Simulation summary

| formula | symmetry | case | method | volume [Å³ per atom] |
|---|---|---|---|---|
| monoclinic Al4AsSbBi2 | #10 | at 2 gigapascals | HSE06 | 23 |